Calculated properties

With r²SCAN, we obtain for Mg3Si2Sr (space group C2/m) (at 600 K) an upper cut-off frequency enclosing 50% of the integrated spectral thermal conductivity κ(ω) of 50 cm^-1 and an upper cut-off frequency enclosing 90% of the integrated spectral thermal conductivity κ(ω) of 159 cm^-1.

Calculations on holes in HfCoAs (space group Pnma) with r²SCAN with spin–orbit coupling (remark: The undoped crystal's own electrons and holes change the coefficient by 10 μV/K or more up to 10²¹ per cm³ at 300 K, up to 10²¹ at 600 K and up to 10²¹ at 900 K, and the second set's often at heavier doping and lower temperature too. Those values, of which some even have their sign reversed, hang on the overlap, and on giving electrons and holes the same relaxation time. r2SCAN can close a real gap. HSE06 gives these bands no gap) yield a Seebeck coefficient α for a doping density of 1e+18/cm³ at 600 K of -43 uV/K, a Seebeck coefficient α for a doping density of 1e+19/cm³ at 600 K of -42 uV/K, a Seebeck coefficient α for a doping density of 1e+20/cm³ at 600 K of -33 uV/K and a Seebeck coefficient α for a doping density of 1e+21/cm³ at 600 K of 51 uV/K.

With r²SCAN, we obtain for Sr2NbN3 (space group Cmc21) an average Bader charge of Sr of 1.48 e, an average Bader charge of Nb of 2.27 e and an average Bader charge of N of -1.75 e.

Calculations on Au6Cu5Ga (space group P2/m) with r²SCAN yield a real dielectric function ε1(633 nm) of -12 and a dielectric loss factor ε″ at 633 nm wavelength of 7.2.

With PET-OMAD-S (machine-learned potential), we obtain for Al3Pd2Sc3Si (space group P-62m) a heat of formation of -0.8 eV per atom.

With r²SCAN+U+rVV10, we obtain for Cl8Fe2LiTl (space group C2/m) an antiferromagnetic transition temperature of 6.4 K, a mean-field transition temperature TMF of 14 K and a Curie-Weiss temperature θCW of -14 K.

Calculations on AgBrCl6Mn (space group C2) with r²SCAN+U+rVV10 yield an electron effective mass mn* (density of states) of 7.7 mₑ, a NC (300 K) of 5.4e+20 per cm³, an energy distance to the next-lowest conduction band with the same spin orientation of 0.28 eV, an effective mass of holes of 3.1 mₑ, a valence-band density-of-states effective mass of 4.6 mₑ and a valence-band effective DOS at 300 K of 2.5e+20 per cm³.

With r²SCAN, we obtain for fluorite-type thulium dihydride a 5d orbital population per Tm atom (occupied states) of 2.2, a DOS-weighted average of E − EF over occupied Tm 5d states of -3.40 eV, a 1s orbital population per H atom (occupied states) of 1.1 and a DOS-weighted average of E − EF over occupied H 1s states of -5.38 eV.